Formula & Symmetry & Functional & Result \\
\hline
BaIn2Ga2 & I4/mmm & r2SCAN & formation energy relative to the convex hull 1 meV atom⁻¹; atomisation energy per atom 3.01 eV atom⁻¹; Fermi-level density of states 0.19 per eV per atom; γ_band 2.20 mJ/(mol K²); mass density 6.49 g/cm^3 \\
MoNi12Zn3 & P4/mmm & r2SCAN & formation energy relative to the convex hull 12 meV atom⁻¹; atomisation energy per atom 4.22 eV atom⁻¹; Fermi-level density of states 0.61 per eV per atom; γ_band 22.9 mJ/(mol K²); mass density 9.28 g/cm^3 \\
Nb5GeB2 & I4/mcm & r2SCAN & formation energy relative to the convex hull 0.0 meV atom⁻¹; atomisation energy per atom 6.73 eV atom⁻¹; Fermi-level density of states 0.37 per eV per atom; γ_band 7.04 mJ/(mol K²); mass density 8.04 g/cm^3 \\
PtCu7Zn4 & P-1 & r2SCAN & formation energy relative to the convex hull 52 meV atom⁻¹; atomisation energy per atom 3.37 eV atom⁻¹; Fermi-level density of states 0.30 per eV per atom; γ_band 8.5 mJ/(mol K²); mass density 9.99 g/cm^3; E_form (SOC) -0.129 eV atom⁻¹ \\
Mg2Rh5AuB2 & P4/mbm & r2SCAN & formation energy relative to the convex hull 0.0 meV atom⁻¹; atomisation energy per atom 5.12 eV atom⁻¹; Fermi-level density of states 0.40 per eV per atom; γ_band 9.4 mJ/(mol K²); mass density 9.68 g/cm^3; E_form (SOC) -0.483 eV atom⁻¹ \\
Sc5IrGa4 & P4/mmm & r2SCAN & formation energy relative to the convex hull 34 meV atom⁻¹; atomisation energy per atom 4.60 eV atom⁻¹; Fermi-level density of states 0.44 per eV per atom; γ_band 10.4 mJ/(mol K²); mass density 6.34 g/cm^3; E_form (SOC) -0.733 eV atom⁻¹ \\
Ca2PdPt4Ge3 & P-4m2 & r2SCAN & formation energy relative to the convex hull 50 meV atom⁻¹; atomisation energy per atom 5.05 eV atom⁻¹; Fermi-level density of states 0.43 per eV per atom; γ_band 10.0 mJ/(mol K²); mass density 10.64 g/cm^3; E_form (SOC) -0.766 eV atom⁻¹ \\
TaNb2AlB8 & P6/mmm & r2SCAN & formation energy relative to the convex hull 55 meV atom⁻¹; atomisation energy per atom 6.72 eV atom⁻¹; Fermi-level density of states 0.25 per eV per atom; γ_band 7.2 mJ/(mol K²); mass density 7.33 g/cm^3; E_form (SOC) -0.558 eV atom⁻¹ \\
NdScSi & I4/mmm & r2SCAN & formation energy relative to the convex hull 0.0 meV atom⁻¹; Fermi-level density of states 0.51 per eV per atom; γ_band 3.63 mJ/(mol K²); mass density 4.91 g/cm^3; μ_net without 4f moments 0.99 μB per formula unit \\
Nb7V & I4/mmm & r2SCAN & formation energy relative to the convex hull 31 meV atom⁻¹; atomisation energy per atom 6.19 eV atom⁻¹; Fermi-level density of states 1.25 per eV per atom; γ_band 23.60 mJ/(mol K²); mass density 8.26 g/cm^3 \\
Sr4GaP & Cmmm & r2SCAN & formation energy relative to the convex hull 78 meV atom⁻¹; atomisation energy per atom 2.86 eV atom⁻¹; Fermi-level density of states 0.35 per eV per atom; γ_band 4.98 mJ/(mol K²); mass density 2.96 g/cm^3 \\
Sc2Ni3 & Cmce & r2SCAN & formation energy relative to the convex hull 51 meV atom⁻¹; atomisation energy per atom 4.83 eV atom⁻¹; Fermi-level density of states 0.62 per eV per atom; γ_band 7.30 mJ/(mol K²); mass density 5.91 g/cm^3 \\